First-principles data

As₂In₄Se₃ (No. 1); r²SCAN+rVV10; magnetic moment per atom: 0.00 μ_B/atom
(CH₃Cl)₂(Cl₂) (No. 2); rev-vdW-DF2; magnetic moment per atom: 0.00 μ_B/atom
GaMn₅ (No. 65), +1% (001) biaxial strain; r2SCAN (remark: doubtful); magnetic moment per atom: 0.40 μ_B/atom
Cu₃Ge₂O₁₂Os₂ (No. 201); r²SCAN+U; magnetic moment per atom: 0.16 μ_B/atom